Calculated properties

hybrid DFT (HSE06) gives the O 1s core level of KMoO3(IO3) in P21/c a core-level binding energy referenced to the VBM of 526.86 eV.
r²SCAN+rVV10 gives melt-quenched amorphous Ga0.25Ge0.4Se0.35 (remark: a learned potential made the glass) a density of 5.03 g cm⁻³.
r²SCAN+rVV10 predicts that monolayer PdSe2 in contact with Ga (010) (remark: the sheet didn't stay whole) has an unrelaxed W_sep of 2.21 J/m², an equilibrium interlayer distance d_eq of 1.91 Å, a contact work function of 4.80 eV and a vacuum level shift on adding the 2D layer of 0.291 eV.
DFT (r2SCAN) gives NaAu(IO3)4 in P1 a modulus of rigidity of 15.0 GPa, a Young modulus of 36.8 GPa, a negative ratio of transverse to axial strain of 0.23, a density of 5.40 g cm⁻³, an incompressibility K of 20.9 GPa and a universal anisotropic index of 1.4.
r²SCAN+rVV10 shifted to the HSE06 gap predicts that Sr2MgSe3 in Pnma has a static index of refraction (electronic only) of 2.23, an ε_inf of 4.97, a refractive index n (λ = 589 nm) of 2.33, a long-wavelength birefringence of 0.019, a refractive-index anisotropy at 589 nm of 0.026 and an Abbe number V_d of 16.
DFT (r2SCAN) gives Ti2CuZn6 in Cmmm an average Ti Bader charge of 1.29 e, an average Cu Bader charge of -0.47 e and an average Zn Bader charge of -0.35 e.
r²SCAN+rVV10 shifted to the HSE06 gap predicts that C10H12ClN3O in P-1 has a static index of refraction (electronic only) of 1.77, an ε_inf of 3.14, a refractive index n (λ = 589 nm) of 1.82, a long-wavelength birefringence of 0.374, a refractive-index anisotropy at 589 nm of 0.425 and an Abbe number V_d of 23.
DFT (r2SCAN) predicts that Ca4Ni2RuC5 in C2/m has an enthalpy of formation of -0.20 eV/atom.
DD-r²SCANH predicts that Al5Ga3N8 in C222 has a calculated minimum vertical band gap of 4.298 eV.
DFT (r2SCAN) gives CuAu3Al2 in C2/m an electronic density of states at the Fermi level N(E_F) of 0.27 per eV per atom.
DFT (r2SCAN) predicts that PtCu9Au2 in P4/mmm has an interband ε_2 at 0.5 eV of 113, an interband ε_2 at 0.75 eV of 90, an interband ε_2 at 1 eV of 29, an interband ε_2 at 1.25 eV of 18, an interband ε_2 at 1.5 eV of 15 and an interband ε_2 at 2 eV of 12.
DFT (r2SCAN) gives EuPd2Si2 in I4/mmm an average Eu Bader charge of 1.42 e, an average Pd Bader charge of -0.76 e and an average Si Bader charge of 0.05 e.
r²SCAN+rVV10 predicts that 4H SiC (11-20) deposited on hexagonal AlN (11-20) has an ideal work of separation of 4.67 J/m², a shortest distance across the interface of 1.82 Å and an interface dipole potential of 1.71 eV.
r²SCAN+rVV10 predicts that Mg4MnBi2Te2 in P3m1 has a density of 5.17 g cm⁻³, a decomposition energy (negative if stable) of 76 meV atom⁻¹ and a cohesive energy per atom of 2.82 eV/atom.
hybrid DFT (HSE06) predicts that La2Ru5Si4 in Fmmm has a calculated VBM–CBM gap of 0.00 eV.
DFT (r2SCAN) gives the Mg3InSb5Se6S6 (101) surface in Cm an E_surf of 0.18 J/m².
DFT (r2SCAN) predicts that HgSbO3 in P41212 (temperature: 300) has a maximum directional lattice thermal conductivity at 300 K from the Boltzmann transport equation with r2SCAN of 1.44 W/m·K, an average LTC at 300 K excluding isotope scattering, from r2SCAN Boltzmann transport calculations of 1.18 W/m·K, a proportion of heat-carrying phonon scattering due to four-phonon interactions in an r2SCAN BTE calculation at 300 K of 14.2 %, a phonon mean free path at which the normalized cumulative κ_L reaches 0.5 (BTE with r2SCAN, T = 300 K) of 2.6 nm, a r2SCAN phonon thermal conductivity in the a direction at 300 K from Boltzmann transport theory of 1.05 W/m·K and a κ_L along b at 300 K (r2SCAN, phonon BTE) of 1.05 W/m·K.
DFT (r2SCAN) gives V2Ni3Rh3 in Pmmm an interband ε_2 at 3 eV of 24 and an interband ε_2 at 5 eV of 6.7.
hybrid DFT (HSE06) gives BaSrH3I in C2/m (on the lattice of BaSrH3Br) a calculated minimum vertical band gap of 3.062 eV.
DFT (PBEsol) gives aluminium tantalate (AlTaO4) in I41md a lowest Γ-point phonon frequency excluding acoustic modes (imaginary reported as negative) of 96.68 cm^-1, a direction-averaged optical dielectric constant of 4.707, an orientationally averaged refractive index in the long-wavelength limit of 2.170 and a n_e − n_o of 0.028.
evGW0@PBEsol predicts that MgCd2SeTe2 in Cm (at 8 GPa) has a calculated minimum vertical band gap of 2.377 eV.
r²SCAN+rVV10 gives C16H14FeN2O4S in P-1 a principal EFG component V_zz at the Fe site of 3.19 ×10²¹ V/m², an iron electric field gradient (EFG) asymmetry parameter of 0.91, a principal EFG component V_zz at the S site of 18.2 ×10²¹ V/m², a sulfur electric field gradient (EFG) asymmetry parameter of 0.79, a magnitude of the S quadrupole coupling constant of 30.5 MHz and a highest pure quadrupole resonance frequency of sulfur of 16.8 MHz.
r²SCAN+rVV10 predicts that Sr6Si2NF in Fm-3m has a minimum strontium–nitrogen bond distance d_min of 2.47 Å, a minimum strontium–fluorine bond distance d_min of 2.61 Å and a minimum strontium–silicon bond distance d_min of 3.59 Å.
EAM (force field) gives CoPt7 in Fm-3m a K_0 of 290 GPa.